Calculated properties

- CuLa3 (P4/mmm): SevenNet-l3i5 (machine-learned potential) (remark: doubtful: it relaxed to a cell whose proportions differ from the given one's by over 8%) wavenumber of the lowest-lying optical phonon at the Brillouin zone centre (negative if imaginary) 35.05 cm-1
- Rb3CsH4Po4 (Imm2): PET-MAD-S 1.6 (machine-learned potential) wavenumber of the lowest-lying optical phonon at the Brillouin zone centre (negative if imaginary) -87.09 cm-1
- RuSi (Pnma): MACE-MPA-0 (machine-learned potential) wavenumber of the lowest-lying optical phonon at the Brillouin zone centre (negative if imaginary) 107.4 cm-1
- NiAs-type MgTe (P63/mmc), -1.5% biaxial strain in the (11-20) plane: DFT (r2SCAN) wavenumber of the lowest-lying optical phonon at the Brillouin zone centre (negative if imaginary) 96.34 cm-1, average ε∞ 7.610, static refractive index n(0) averaged over directions 2.759
- Pd2Co3La (Cmmm), under uniaxial strain of -2% in the [010] direction: MACE-MPA-0 (machine-learned potential) wavenumber of the lowest-lying optical phonon at the Brillouin zone centre (negative if imaginary) 76.84 cm-1
- AlGa4P4Sb (Imm2), (001) in-plane biaxial strain of -3%: DFT (r2SCAN) wavenumber of the lowest-lying optical phonon at the Brillouin zone centre (negative if imaginary) 62.37 cm-1
- SrPtSO6 (P312): MACE-MPA-0 (machine-learned potential) wavenumber of the lowest-lying optical phonon at the Brillouin zone centre (negative if imaginary) 118.0 cm-1
- V2NbSi6 (C222): PET-OMat-S (machine-learned potential) wavenumber of the lowest-lying optical phonon at the Brillouin zone centre (negative if imaginary) 154.5 cm-1
- ZnCdSi2SbP3 (P1): DFT (LDA) wavenumber of the lowest-lying optical phonon at the Brillouin zone centre (negative if imaginary) 67.84 cm-1
- Co2LuLaSi2 (Imma): PET-OMat-S (machine-learned potential) (remark: doubtful: it relaxed to a cell whose proportions differ from the given one's by over 8%) wavenumber of the lowest-lying optical phonon at the Brillouin zone centre (negative if imaginary) 81.32 cm-1
- ZrNiCuSi2 (I-4m2), +2.4% uniaxial strain along [100]: SevenNet-l3i5 (machine-learned potential) wavenumber of the lowest-lying optical phonon at the Brillouin zone centre (negative if imaginary) 133.9 cm-1
- RbAlAsH (P3m1): optPBE-vdW wavenumber of the lowest-lying optical phonon at the Brillouin zone centre (negative if imaginary) 82.00 cm-1
- alpha-cristobalite SiO2 (P41212), -1% biaxial strain in the (100) plane: DFT-PBEsol wavenumber of the lowest-lying optical phonon at the Brillouin zone centre (negative if imaginary) 44.20 cm-1
- CoSi (Immm): hybrid DFT (HSE06) wavenumber of the lowest-lying optical phonon at the Brillouin zone centre (negative if imaginary) 190.1 cm-1
- NiSc2Mg2 (I4/mmm), (001) in-plane biaxial strain of -1%: DFT-PBEsol wavenumber of the lowest-lying optical phonon at the Brillouin zone centre (negative if imaginary) 118.4 cm-1
- BiLiK2 (Cmcm): DFT (r2SCAN) wavenumber of the lowest-lying optical phonon at the Brillouin zone centre (negative if imaginary) 45.67 cm-1
- NiFeMn2 (Pmm2), at 2 GPa: SG4 wavenumber of the lowest-lying optical phonon at the Brillouin zone centre (negative if imaginary) 148.7 cm-1
- Mg2Hg2Se3Te (P-4m2): PET-MAD-S 1.6 (machine-learned potential) wavenumber of the lowest-lying optical phonon at the Brillouin zone centre (negative if imaginary) 19.07 cm-1
- Ru3Ag2Co3 (P3m1): DFT-PBEsol (remark: not the ground state) wavenumber of the lowest-lying optical phonon at the Brillouin zone centre (negative if imaginary) 41.37 cm-1
- Li4Cu3 (I4/mmm): DFT-PBEsol wavenumber of the lowest-lying optical phonon at the Brillouin zone centre (negative if imaginary) 31.82 cm-1
- Ge2Bi2Se5 (Cm): PET-OMAD-S (machine-learned potential) wavenumber of the lowest-lying optical phonon at the Brillouin zone centre (negative if imaginary) -72.21 cm-1
- CdPb7Te8 (Pmmm): GFN1-xTB (tight binding) wavenumber of the lowest-lying optical phonon at the Brillouin zone centre (negative if imaginary) 17.50 cm-1
- Fe2Si (P-3m1), (0001) in-plane biaxial strain of +1%: hybrid DFT (HSE06) (remark: doubtful: the cells may be in different spin or electronic states, so their differences needn't come from the stated change) wavenumber of the lowest-lying optical phonon at the Brillouin zone centre (negative if imaginary) 124.8 cm-1
- NbRuCN (Amm2): PET-OMat-S (machine-learned potential) wavenumber of the lowest-lying optical phonon at the Brillouin zone centre (negative if imaginary) -87.07 cm-1
- Zn2Cd4SeS3Te2 (C2): Stillinger-Weber (force field) wavenumber of the lowest-lying optical phonon at the Brillouin zone centre (negative if imaginary) 74.76 cm-1
- PtPd2Sc3 (P4/mmm): DFT-PBEsol wavenumber of the lowest-lying optical phonon at the Brillouin zone centre (negative if imaginary) 66.90 cm-1
- Ni2SrAs2 (I4/mmm), (100) in-plane biaxial strain of +1.5%: DFT (r2SCAN) wavenumber of the lowest-lying optical phonon at the Brillouin zone centre (negative if imaginary) -34.52 cm-1
- RhAsSe (Pca21): DFT-PBEsol wavenumber of the lowest-lying optical phonon at the Brillouin zone centre (negative if imaginary) 122.5 cm-1, average ε∞ 20.67, directionally averaged lattice thermal conductivity κL at 300 K 26.08 W/m-K, Tr(κL)/3 at 300 K with zero isotopic mass variance 27.65 W/m-K, static refractive index n(0) averaged over directions 4.547
- SrAs (Immm): DFT-PBEsol wavenumber of the lowest-lying optical phonon at the Brillouin zone centre (negative if imaginary) 80.77 cm-1
- PdSrSb (P-6m2), under uniaxial strain of +3% in the [1-100] direction: DFT-PBEsol wavenumber of the lowest-lying optical phonon at the Brillouin zone centre (negative if imaginary) 90.71 cm-1
- ordered Rb2S0.5Se0.5 (P4/mmm): DFT-PBEsol wavenumber of the lowest-lying optical phonon at the Brillouin zone centre (negative if imaginary) 48.10 cm-1, average ε∞ 3.342, static refractive index n(0) averaged over directions 1.828
- C2BrNO (P-1), at 3 GPa: rVV10 wavenumber of the lowest-lying optical phonon at the Brillouin zone centre (negative if imaginary) 52.00 cm-1